| formula | space group | method | result |
|---|---|---|---|
| C14H8F6N2 | P21/c | r2SCAN+rVV10 | zz component of the N electric-field-gradient tensor in its principal axis system -11.2 ×10²¹ V/m²; N-site field-gradient asymmetry parameter 0.33; magnitude of the N quadrupole coupling constant 5.52 MHz; highest NQR transition frequency for N 4.59 MHz |
| YMg2Ni | Cmcm, no. 63 | r²SCAN | zz component of the Y electric-field-gradient tensor in its principal axis system 5.39 ×10²¹ V/m²; Y-site field-gradient asymmetry parameter 0.10; zz component of the Mg electric-field-gradient tensor in its principal axis system -1.01 ×10²¹ V/m²; Mg-site field-gradient asymmetry parameter 0.52; magnitude of the Mg quadrupole coupling constant 4.87 MHz; highest NQR transition frequency for Mg 1.39 MHz |